{"compound": "I41/amd Sn(100) on C2/c Ta2O5(100)", "method": "r2SCAN+rVV10 with HSE06 band edges", "remark": "this method failed a lab check: a barrier's change between two metals on one substrate", "n-SBH [eV]": 0.30, "p-SBH [eV]": 4.39}
{"compound": "Tl2BaMo2O8", "space_group": "R-3m", "method": "r²SCAN", "molybdenum electric field gradient (Vzz) [×10²¹ V/m²]": 2.65, "Mo quadrupolar asymmetry parameter ηQ": 0.00, "magnitude of the Mo quadrupole coupling constant [MHz]": 1.41, "highest NQR transition frequency for Mo [MHz]": 0.423}
{"compound": "Hg3Be2Se5", "space_group": "R3m", "method": "PBEsol", "atomic volume [Å3/atom]": 24}
{"compound": "ordered Y2Co2In0.5Ga0.5", "space_group": "C2/m", "method": "WC", "net magnetization [μB/atom]": 0.2}
{"compound": "FeCo2Pd", "space_group": "P4mm", "method": "AM05", "atomic volume [Å3/atom]": 12}
{"compound": "V3MoRh4", "space_group": "Pmma", "method": "r²SCAN", "Fermi-level DOS projected onto V 3d orbitals (per eV per V atom)": 1.30, "Fermi-level DOS projected onto Mo 4d orbitals (per eV per Mo atom)": 0.86, "Fermi-level DOS projected onto Rh 4d orbitals (per eV per Rh atom)": 0.44}
{"compound": "CuBSe2", "space_group": "Pna21", "method": "r2SCAN with HSE06 band edges", "p-type doping limit above the VBM [eV]": -0.91, "n-type pinning energy below the conduction band minimum [eV]": 2.00}
{"compound": "La2TiVS6", "space_group": "P21/c", "method": "r²SCAN", "ratio of bulk modulus to shear modulus": 2.01, "longitudinal speed of sound [km s⁻¹]": 5.56, "transverse speed of sound [km s⁻¹]": 3.04, "vm [km s⁻¹]": 3.39, "Debye temperature TD [K]": 365, "amorphous limit of the lattice thermal conductivity [W m-1 K-1]": 0.85}
{"compound": "LaBiO4", "space_group": "C2/c", "method": "MACE-MPA-0+D3(BJ) (machine-learned potential)", "remark": "without LO-TO splitting", "highest-frequency Γ mode without LO–TO splitting [cm⁻¹]": 579}
{"compound": "KTi2Cl6", "space_group": "C2/m", "method": "r2SCAN+U+rVV10", "compression modulus [GPa]": 23}
{"compound": "Ba2LuWO6", "space_group": "R-3m", "method": "r2SCAN+U", "separation of the two highest valence bands in the VBM spin channel [eV]": 2.46}
{"compound": "CuIn2BiSe2", "space_group": "I-4m2", "method": "PBEsol", "formation energy per atom [eV per atom]": -0.2}
{"compound": "Tl3Hf/a-HfSiO4 interface", "method": "r²SCAN", "remark": "a learned potential made the glass; this method failed a lab check: effective work function on HfO₂", "WF_eff [eV]": 3.949}
{"compound": "Pm6ZnS4", "space_group": "Cmcm", "method": "Meep, on r2SCAN", "extinction ratio of the wire grid at 365 nm [dB]": 11.7, "365 nm transmittance as a wire-grid polarizer [%]": 59}
{"compound": "Ni3Pt4Zn", "space_group": "I4/mmm", "method": "r²SCAN", "zinc electric field gradient (Vzz) [×10²¹ V/m²]": -1.61, "Zn quadrupolar asymmetry parameter ηQ": 0.00, "magnitude of the Zn quadrupole coupling constant [MHz]": 4.75, "highest NQR transition frequency for Zn [MHz]": 1.43}
{"compound": "YAlO3", "space_group": "Pnma", "system": "at 300 K", "method": "r²SCAN", "median mean free path of heat-carrying phonons [nm]": 81, "median group velocity of heat-carrying phonons [km s⁻¹]": 4.2, "τ_median of heat-conducting phonons [ps]": 14}